First-principles data

With rev-vdW-DF2, we obtain for 1T-HfS2 a cell volume (Z = 1) of 66.26 Å³.
With r²SCAN, we obtain for LiTh2Si2 (P4/mbm) a cell volume (Z = 2) of 234.5 Å³.
Calculations on ZrNbTaAu2 (Cmcm) with HSE yield a cell volume of 368.3 Å³ and a number of formula units Z of 4.
With HSE, we obtain for MnBeTe2 (Cm) (remark: not the ground state) a cell volume of 651.0 Å³ and a number of atoms in the cell of 24.
With r2SCAN+D4, we obtain for PCl4 (P1) a cell volume of 293.5 Å³ and a number of atoms in the cell of 10.
With GGA-PBEsol, we obtain for CoCu3Al3 (R3m) a cell volume (hexagonal axes) of 265.0 Å³ and a number of atoms in the cell of 21.
Calculations on YbNi2H7 (C2/m) with r²SCAN yield a cell volume (20 atoms) of 152.2 Å³.
Calculations on Ti2Nb4Ni9 (Cm) with r²SCAN yield a cell volume of 393.6 Å³, a number of formula units Z of 2 and a volume per atom of 13.12 Å³.
With GGA-PBE, we obtain for TaWMoRu (F-43m) a cell volume (16 atoms) of 255.3 Å³.
With rVV10, we obtain for 1T-TiSe2 a cell volume (3 atoms) of 67.30 Å³.
With HSE, we obtain for Ag2IrCuAl2 (F222) a cell volume of 410.1 Å³ and a number of formula units Z of 4.
With GGA-PBEsol, we obtain for MnSnF6 (R-3) (remark: not the ground state; doubtful: two programs disagree under PBEsol) a cell volume (hexagonal axes, Z = 3) of 367.3 Å³.
Calculations on YNbO4 (P2_1) with MACE-MPA-0 (machine-learned potential) yield a cell volume (12 atoms) of 150.4 Å³ and a volume per atom of 12.53 Å³.
With r²SCAN, we obtain for Mg4SiGeO8 (P3m1) a cell volume (14 atoms) of 149.9 Å³ and a volume per atom of 10.70 Å³.
Calculations on CsRb3H4 (Pm-3m) with GGA-PBEsol yield a cell volume of 219.5 Å³, a number of atoms in the cell of 8 and a volume per atom of 27.43 Å³.
Calculations on Sr2Cu3AgSn4 (P-4m2) with r²SCAN yield a cell volume of 228.7 Å³, a number of atoms in the cell of 10 and a volume per atom of 22.87 Å³.
With r²SCAN, we obtain for CsCo3O6 (P6_3/mcm) a cell volume (20 atoms) of 287.4 Å³.
With r²SCAN, we obtain for Ca5Ag3 (I4/mcm) a cell volume (32 atoms) of 946.2 Å³.
Calculations on SrPtSn2Ge (I4mm) with r2SCAN+rVV10 yield a cell volume (10 atoms) of 238.5 Å³.
With r2SCAN+rVV10, we obtain for YAlN2 (P3m1) a cell volume of 51.96 Å³, a number of atoms in the cell of 4 and a volume per atom of 12.99 Å³.
With SevenNet-l3i5 (machine-learned potential), we obtain for KSbP2 (Fd-3m) a cell volume of 1374 Å³ and a number of atoms in the cell of 32.
Calculations on La31SnO32Se8S16 (Pmm2) with r²SCAN yield a cell volume (Z = 2) of 3608 Å³.
With GGA-PBE, we obtain for CaCdGeP2 (P63mc) a cell volume of 241.4 Å³, a number of atoms in the cell of 10 and a volume per atom of 24.14 Å³.
Calculations on Ba2Pd2TeSeO12 (C2) with r²SCAN yield a cell volume of 532.7 Å³ and a number of formula units Z of 2.
With SevenNet-0 (machine-learned potential), we obtain for Ca2ZrPbO6 (P2_1/c) a cell volume of 274.8 Å³ and a number of formula units Z of 2.
Calculations on m-LaNbO4 with SevenNet-0 (machine-learned potential) (remark: doubtful) yield a cell volume (24 atoms) of 348.6 Å³.
Calculations on cubic BaCl2 with GGA-PBE yield a cell volume of 403.9 Å³, a number of atoms in the cell of 12 and a volume per atom of 33.66 Å³.
With GGA-PBEsol, we obtain for La2PdAgGe2 (P-6m2) a cell volume (Z = 1) of 137.3 Å³.
With SOGGA, we obtain for MnRe3Al2 (Amm2) a cell volume of 160.9 Å³ and a number of atoms in the cell of 12.
With r2SCAN+rVV10, we obtain for CsCeAuS3 (P2_1/m) a cell volume of 344.0 Å³, a number of formula units Z of 2 and a volume per atom of 28.67 Å³.
With r²SCAN, we obtain for KEuPSe4 (P21/m) a cell volume (14 atoms) of 414.8 Å³.
With r²SCAN, we obtain for Au2ZrGe (P4/mmm) a cell volume (4 atoms) of 73.40 Å³ and a volume per atom of 18.35 Å³.